DFT results

Crystal & Symmetry & Method & Result \\
\hline
Tm₂NiAs₂ (thulium nickel arsenide) & P6₃/mmc & r²SCAN & number of electrons in occupied 5d states per Tm atom 2.1; number of electrons in occupied 3d states per Ni atom 9.0; DOS-weighted average of E − E$_{F}$ over occupied Ni 3d states -1.78 eV; number of electrons in occupied 4s states per As atom 1.5; DOS-weighted average of E − E$_{F}$ over occupied As 4s states -11.42 eV; number of electrons in occupied 4p states per As atom 3.9 \\
Rb3ErBi2S6 & C2/m & r2SCAN+rVV10 & number of electrons in occupied 4p states per Rb atom 6.0; centre of gravity of the occupied Rb 4p states with respect to the top of the valence band -10.47 eV; number of electrons in occupied 5d states per Er atom 1.8; number of electrons in occupied 6s states per Bi atom 2.0; centre of gravity of the occupied Bi 6s states with respect to the top of the valence band -9.50 eV; number of electrons in occupied 6p states per Bi atom 2.1 \\
K₆AlTe₄Cl & P6₃mc & r2SCAN+rVV10 & number of electrons in occupied 3p states per K atom 6.0; centre of gravity of the occupied K 3p states with respect to the top of the valence band -13.43 eV; number of electrons in occupied 3p states per Al atom 1.9; number of electrons in occupied 5s states per Te atom 1.7; centre of gravity of the occupied Te 5s states with respect to the top of the valence band -9.50 eV; number of electrons in occupied 5p states per Te atom 5.0 \\
LuO$_{6}$Y$_{3}$ & C2 & r²SCAN & number of electrons in occupied 5d states per Lu atom 1.2; centre of gravity of the occupied Lu 5d states with respect to the top of the valence band -2.13 eV; number of electrons in occupied 4f states per Lu atom 14; centre of gravity of the occupied Lu 4f states with respect to the top of the valence band -1.38 eV; number of electrons in occupied 4d states per Y atom 1.2; centre of gravity of the occupied Y 4d states with respect to the top of the valence band -2.13 eV \\
Cl$_{2}$Cu$_{2}$Se & C2/c & r²SCAN & number of electrons in occupied 3d states per Cu atom 9.6; DOS-weighted average of E − E$_{F}$ over occupied Cu 3d states -2.43 eV; number of electrons in occupied 4p states per Se atom 4.5; DOS-weighted average of E − E$_{F}$ over occupied Se 4p states -3.51 eV; number of electrons in occupied 3p states per Cl atom 5.6; DOS-weighted average of E − E$_{F}$ over occupied Cl 3p states -3.81 eV \\
Ce2Rh2Tl & P4/mbm & r²SCAN & number of electrons in occupied 6s states per Tl atom 1.3; DOS-weighted average of E − E$_{F}$ over occupied Tl 6s states -6.94 eV; number of electrons in occupied 6p states per Tl atom 1.9; DOS-weighted average of E − E$_{F}$ over occupied Tl 6p states -2.08 eV \\
CeO$_{9}$Ta$_{3}$ & C2/m & r2SCAN+U & number of electrons in occupied 5d states per Ce atom 1.0; centre of gravity of the occupied Ce 5d states with respect to the top of the valence band -5.15 eV; number of electrons in occupied 4f states per Ce atom 1.2; centre of gravity of the occupied Ce 4f states with respect to the top of the valence band -0.28 eV; number of electrons in occupied 5d states per Ta atom 2.3; centre of gravity of the occupied Ta 5d states with respect to the top of the valence band -6.01 eV \\
YP7 & P21/c & r²SCAN & number of electrons in occupied 4d states per Y atom 1.9; centre of gravity of the occupied Y 4d states with respect to the top of the valence band -2.78 eV; number of electrons in occupied 3p states per P atom 3.4; centre of gravity of the occupied P 3p states with respect to the top of the valence band -4.12 eV \\
C$_{6}$H$_{26}$N$_{4}$O$_{10}$S$_{2}$ & P$\bar{1}$ & r2SCAN+rVV10 & number of electrons in occupied 2p states per C atom 2.9; centre of gravity of the occupied C 2p states with respect to the top of the valence band -4.89 eV; number of electrons in occupied 1s states per H atom 0.6; centre of gravity of the occupied H 1s states with respect to the top of the valence band -5.74 eV; number of electrons in occupied 2p states per O atom 4.9; centre of gravity of the occupied O 2p states with respect to the top of the valence band -2.49 eV \\
Ba$_{8}$PtRh$_{2}$ & C2/m & r2SCAN+rVV10 & number of electrons in occupied 5p states per Ba atom 6.0; DOS-weighted average of E − E$_{F}$ over occupied Ba 5p states -14.08 eV; number of electrons in occupied 4d states per Rh atom 9.1; DOS-weighted average of E − E$_{F}$ over occupied Rh 4d states -1.84 eV; number of electrons in occupied 5d states per Pt atom 9.5; DOS-weighted average of E − E$_{F}$ over occupied Pt 5d states -2.87 eV \\
CH$_{5}$MnO$_{4}$P & Pnma & r2SCAN+rVV10 & number of electrons in occupied 3d states per Mn atom 5.2; centre of gravity of the occupied Mn 3d states with respect to the top of the valence band -1.61 eV; number of electrons in occupied 1s states per H atom 0.5; centre of gravity of the occupied H 1s states with respect to the top of the valence band -6.80 eV; number of electrons in occupied 2p states per C atom 3.6; centre of gravity of the occupied C 2p states with respect to the top of the valence band -5.84 eV \\
BInPt$_{4}$ & C2/c & r²SCAN & number of electrons in occupied 2p states per B atom 2.5; DOS-weighted average of E − E$_{F}$ over occupied B 2p states -5.71 eV \\
KInSn2Br6 & C2/c & r2SCAN+rVV10 & number of electrons in occupied 3p states per K atom 6.0; centre of gravity of the occupied K 3p states with respect to the top of the valence band -13.13 eV; number of electrons in occupied 5s states per In atom 1.9; centre of gravity of the occupied In 5s states with respect to the top of the valence band -2.45 eV; number of electrons in occupied 5p states per In atom 0.8; number of electrons in occupied 5s states per Sn atom 1.9 \\
C12H14Cl2N2OSZn & P-1 & r2SCAN+rVV10 & number of electrons in occupied 2p states per N atom 3.6; centre of gravity of the occupied N 2p states with respect to the top of the valence band -4.43 eV; number of electrons in occupied 1s states per H atom 0.7; centre of gravity of the occupied H 1s states with respect to the top of the valence band -5.49 eV; number of electrons in occupied 3d states per Zn atom 10; centre of gravity of the occupied Zn 3d states with respect to the top of the valence band -4.50 eV \\
BiHgITe & P3m1 & r2SCAN+rVV10 & number of electrons in occupied 6s states per Bi atom 2.0; centre of gravity of the occupied Bi 6s states with respect to the top of the valence band -10.65 eV; number of electrons in occupied 6p states per Bi atom 2.5; number of electrons in occupied 5d states per Hg atom 10; centre of gravity of the occupied Hg 5d states with respect to the top of the valence band -5.10 eV; number of electrons in occupied 5s states per Te atom 1.9 \\
Br$_{6}$Ga$_{2}$ScTl & R3 & r2SCAN+rVV10 & number of electrons in occupied 6s states per Tl atom 1.9; centre of gravity of the occupied Tl 6s states with respect to the top of the valence band -4.25 eV; number of electrons in occupied 6p states per Tl atom 0.8; number of electrons in occupied 3d states per Sc atom 1.5; number of electrons in occupied 4s states per Ga atom 1.9; centre of gravity of the occupied Ga 4s states with respect to the top of the valence band -3.20 eV \\
AtF$_{5}$Pb$_{2}$Ra & P4/nmm & r²SCAN & number of electrons in occupied 6s states per Pb atom 1.9; centre of gravity of the occupied Pb 6s states with respect to the top of the valence band -6.22 eV; number of electrons in occupied 6p states per Pb atom 0.9; centre of gravity of the occupied Pb 6p states with respect to the top of the valence band -3.81 eV; number of electrons in occupied 6p states per At atom 5.4; centre of gravity of the occupied At 6p states with respect to the top of the valence band -0.95 eV \\
C$_{2}$O$_{4}$Ti$_{9}$ & P$\bar{3}$c1 & r²SCAN & number of electrons in occupied 3d states per Ti atom 2.8; DOS-weighted average of E − E$_{F}$ over occupied Ti 3d states -2.35 eV; number of electrons in occupied 2p states per C atom 3.3; DOS-weighted average of E − E$_{F}$ over occupied C 2p states -3.94 eV; number of electrons in occupied 2p states per O atom 4.9; DOS-weighted average of E − E$_{F}$ over occupied O 2p states -7.41 eV \\
Ba$_{2}$ClCuO$_{2}$ & R$\bar{3}$m & r²SCAN & number of electrons in occupied 5p states per Ba atom 5.9; centre of gravity of the occupied Ba 5p states with respect to the top of the valence band -11.90 eV; number of electrons in occupied 3d states per Cu atom 9.5; centre of gravity of the occupied Cu 3d states with respect to the top of the valence band -1.35 eV; number of electrons in occupied 2p states per O atom 5.3; centre of gravity of the occupied O 2p states with respect to the top of the valence band -2.51 eV \\
Ta15Ru & Pm-3m & r²SCAN & number of electrons in occupied 5d states per Ta atom 4.0; DOS-weighted average of E − E$_{F}$ over occupied Ta 5d states -1.80 eV; number of electrons in occupied 4d states per Ru atom 7.2; DOS-weighted average of E − E$_{F}$ over occupied Ru 4d states -2.70 eV \\
Cu$_{2}$S$_{5}$Sn$_{2}$Zr & C2/m & r²SCAN & number of electrons in occupied 3p states per S atom 4.7; centre of gravity of the occupied S 3p states with respect to the top of the valence band -3.90 eV \\
Br$_{3}$PdSe & C2/c & r2SCAN+rVV10 & number of electrons in occupied 4d states per Pd atom 8.9; centre of gravity of the occupied Pd 4d states with respect to the top of the valence band -2.12 eV; number of electrons in occupied 4p states per Se atom 3.7; number of electrons in occupied 4p states per Br atom 5.3; centre of gravity of the occupied Br 4p states with respect to the top of the valence band -2.44 eV \\
AgBr$_{2}$Cs$_{4}$I & P2/m & r2SCAN+rVV10 & number of electrons in occupied 4p states per Br atom 5.8; centre of gravity of the occupied Br 4p states with respect to the top of the valence band -2.74 eV \\
SrGa$_{3}$CmO$_{7}$ & Cmm2 & r²SCAN & number of electrons in occupied 5f states per curium atom 7.1; mean energy of filled Cm 5f states referenced to the top of the valence band -0.71 eV; number of electrons in occupied 2p states per O atom 5.0; centre of gravity of the occupied O 2p states with respect to the top of the valence band -2.21 eV \\
GaMn$_{2}$Se$_{4}$ & Fd$\bar{3}$m & r²SCAN & number of electrons in occupied 3d states per Mn atom 5.3; DOS-weighted average of E − E$_{F}$ over occupied Mn 3d states -3.49 eV; number of electrons in occupied 4s states per Ga atom 1.1; DOS-weighted average of E − E$_{F}$ over occupied Ga 4s states -7.99 eV; number of electrons in occupied 4p states per Ga atom 1.7; number of electrons in occupied 4p states per Se atom 4.7 \\
Cu2AgZn3 & P4/mmm & r²SCAN & number of electrons in occupied 3d states per Cu atom 9.8; DOS-weighted average of E − E$_{F}$ over occupied Cu 3d states -3.43 eV; number of electrons in occupied 4d states per Ag atom 9.9; DOS-weighted average of E − E$_{F}$ over occupied Ag 4d states -5.40 eV; number of electrons in occupied 3d states per Zn atom 10; DOS-weighted average of E − E$_{F}$ over occupied Zn 3d states -7.78 eV \\
Sr3CaPd2 & C2/m & r2SCAN+rVV10 & number of electrons in occupied 4d states per Pd atom 9.7; DOS-weighted average of E − E$_{F}$ over occupied Pd 4d states -2.80 eV \\
AlGa$_{8}$Zn$_{6}$ & P$\bar{3}$1m & r²SCAN & number of electrons in occupied 3d states per Zn atom 9.9; DOS-weighted average of E − E$_{F}$ over occupied Zn 3d states -7.89 eV; number of electrons in occupied 4s states per Ga atom 1.4; DOS-weighted average of E − E$_{F}$ over occupied Ga 4s states -5.83 eV; number of electrons in occupied 4p states per Ga atom 2.3; DOS-weighted average of E − E$_{F}$ over occupied Ga 4p states -3.84 eV \\
Ba2CoRhGa6 & R-3m & r²SCAN & number of electrons in occupied 5p states per Ba atom 5.9; DOS-weighted average of E − E$_{F}$ over occupied Ba 5p states -13.66 eV; number of electrons in occupied 3d states per Co atom 8.0; DOS-weighted average of E − E$_{F}$ over occupied Co 3d states -2.02 eV; number of electrons in occupied 4d states per Rh atom 8.4; DOS-weighted average of E − E$_{F}$ over occupied Rh 4d states -2.58 eV \\
CdF$_{6}$K$_{2}$Pd & Fm$\bar{3}$m & r²SCAN & number of electrons in occupied 3p states per K atom 6.0; centre of gravity of the occupied K 3p states with respect to the top of the valence band -12.80 eV; number of electrons in occupied 4d states per Cd atom 9.9; centre of gravity of the occupied Cd 4d states with respect to the top of the valence band -6.92 eV; number of electrons in occupied 4d states per Pd atom 8.3; centre of gravity of the occupied Pd 4d states with respect to the top of the valence band -2.04 eV \\
AlAu$_{4}$Ga & P4/mmm & r²SCAN & number of electrons in occupied 3p states per Al atom 2.4; DOS-weighted average of E − E$_{F}$ over occupied Al 3p states -4.67 eV \\
Ba$_{2}$InS$_{5}$Zr & Cmc2$_{1}$ & r2SCAN+rVV10 & number of electrons in occupied 5p states per Ba atom 6.0; DOS-weighted average of E − E$_{F}$ over occupied Ba 5p states -14.08 eV; number of electrons in occupied 5s states per In atom 1.0; DOS-weighted average of E − E$_{F}$ over occupied In 5s states -8.51 eV; number of electrons in occupied 5p states per In atom 1.6; number of electrons in occupied 4d states per Zr atom 2.8 \\